Task: estimate the HSE06 result for BaMgSi [P4/nmm].
Answer: theoretical bandgap energy 0.00 eV